Calculated properties

HgCdO<sub>2</sub> in C2/m by r2SCAN+rVV10 -> total spin moment 0.00 μB per formula unit
Mn<sub>3</sub>Au<sub>7</sub> in C2/m by r²SCAN -> net moment per formula unit 0.00 μB